Sb4 Se3 Te3 (R3m) / optB86b-vdW / net magnetic moment: 0.00 μB per atom
spinel HgCr2Se4 / OFR2 / net magnetic moment: 0.86 μB per atom [lab value: saturation moment per atom = 0.771 μB (spinel, 4 K)]
Cu1 F6 Zn2 (P4_2/mnm) / r2SCAN+U / net magnetic moment: 0.00 μB per atom
Co4 N1 (Pm-3m) / DFT (PBEsol) / net magnetic moment: 1.23 μB per atom